Co (Fm-3m) was studied in PET-OMat-S (machine-learned potential), where its unit-cell volume equals 43.47 Å³ and its number of atoms in the cell equals 4.
rhombohedral RuFe3Pb4 (R3) was studied in PET-OMat-S (machine-learned potential) (remark: doubtful: it relaxed to a cell whose proportions differ from the given one's by over 8%), where its volume of the unit cell (hexagonal axes, Z = 3) equals 483.7 Å³.
hexagonal NaSrP (P63/mmc) was studied in LAK, where its cell volume equals 151.0 Å³ and its number of atoms in the cell equals 6.
LiSrHTe (P3m1) was studied in DFT (PBE), where its unit cell volume equals 85.72 Å³ and its number of formula units Z equals 1.
hexagonal CaTa6Sn6 (P6/mmm) was studied in DFT (r2SCAN), where its cell volume equals 277.9 Å³, its number of atoms in the cell equals 13 and its volume per atom equals 21.38 Å³.
Within EAM (force field), trigonal AgCu3Al2 (P3m1) is found to have a cell volume V (6 atoms) of 87.26 Å³.
Within DFT (PBEsol), InGaAsBi (R3m) is found to have a cell volume V (hexagonal axes) of 358.2 Å³ and a number of formula units Z of 3.
triclinic (C12H8Cl)Cl (P-1) was studied in r2SCAN+D4, where its cell volume (44 atoms) equals 475.2 Å³.